AcCrS3 [Imma, #74] / r2SCAN+rVV10 / unit cell volume (20 atoms): 418.8 Å³ / volume per atom: 20.94 Å³
AgGe2As3 [Cc, #9] / DFT (PBEsol) / unit cell volume (Z = 4): 567.2 Å³ / volume per atom: 23.63 Å³
Ni4RhPt5 [P4/mmm, #123] / DFT (r2SCAN) / unit cell volume (10 atoms): 134.4 Å³
Al2Te3 [P61] / DFT (r2SCAN) / unit cell volume (30 atoms): 970.5 Å³ / volume per atom: 32.35 Å³
Ba2SH2 [I4/mmm, #139] / DFT (PBEsol) / unit cell volume: 219.3 Å³ / number of formula units Z: 2
indium(III) fluoride [R-3c, #167] / SCAN / unit cell volume (hexagonal axes, Z = 6): 347.5 Å³
SrLaCuGa [F-43m, #216] / MS-B86bl / unit cell volume: 426.8 Å³ / number of formula units Z: 4
ordered PbSnS1.2Te0.8 [Cm, #8] / PET-OMAD-S (machine-learned potential) / unit cell volume: 1115 Å³ / number of atoms in the cell: 40 / volume per atom: 27.88 Å³
LiCa2IBr2ClF [P-1, #2] / r2SCAN+rVV10 / unit cell volume: 487.7 Å³ / number of atoms in the cell: 16 / volume per atom: 30.48 Å³
Zn2SnGeO6 [R3] / DFT (r2SCAN) / unit cell volume (hexagonal axes, 30 atoms): 320.0 Å³ / volume per atom: 10.67 Å³
Zr4CN2O [Cmmm, #65] / SevenNet-0 (machine-learned potential) / unit cell volume (Z = 2): 200.4 Å³
MgMnInS4 [Imma] / DFT (r2SCAN) / unit cell volume (28 atoms): 588.0 Å³
rock-salt rubidium chloride / DFT (PBE) / unit cell volume (8 atoms): 300.6 Å³
CaCdSb2 [Pnma, #62] / r2SCAN+rVV10 / unit cell volume (Z = 4): 435.7 Å³
Ti2Au2AlTl [P-4m2, #115] / hybrid DFT (HSE06) / unit cell volume: 118.7 Å³ / number of formula units Z: 1 / volume per atom: 19.78 Å³
Tl2PdCl4 [P4/mmm, #123] / DFT (PBE) / unit cell volume: 228.8 Å³ / number of formula units Z: 1 / volume per atom: 32.69 Å³